Calculated properties

| crystal | symmetry | functional | remark | result |
|---|---|---|---|---|
| AuTm | Cmcm | r2SCAN | 4f levels left out | energy above hull 0.0 meV/atom; states at Fermi level 0.67 per eV per atom; unenhanced Sommerfeld coefficient 3.14 mJ/(mol K²); density 13.49 g/cm³; formation energy with spin-orbit coupling -1.016 eV/atom |
| PdCo4Pt | P3m1 | PBEsol+DMFT | - | electronic heat capacity coefficient γ 114.84 mJ/(mol K²) |